PBEsol, quasi-harmonic to first order, at constant pressure, with the electrons' part, if any gives SrLaNi4P4 (space group P4/mmm) a heat capacity at constant pressure at 300 K by PBEsol of 241 J/(mol K). PET-OMAD-S (machine-learned potential) predicts that wolframite-type scandium tantalate (ScTaO4) has a lowest optical phonon at the zone centre (negative if imaginary) of 112.1 cm⁻¹, a mean linear thermal expansion coefficient at 300 K of 4.043 10⁻⁶/K, a mean Grüneisen parameter at 300 K of 0.781, a heat capacity at constant pressure at 300 K of 113.58 J/(mol K) and an entropy at 298.15 K of 108.72 J/(mol K). PBEsol, harmonic gives AuPd3H (space group Pm-3m) a ratio of the lowest phonon gap's upper edge to its lower (1 if there is no gap) by PBEsol of 1.25, a zero-point energy by PBEsol of 35.7 meV per atom, a vibrational entropy at 298 K by PBEsol of 165.5 J/(mol K) and a harmonic heat capacity at 298 K by PBEsol of 113.5 J/(mol K). PBEsol, quasi-harmonic to first order, at constant pressure, with the electrons' part, if any predicts that Sn12Au4Ba (space group Im-3) has a heat capacity at constant pressure at 300 K by PBEsol of 427 J/(mol K).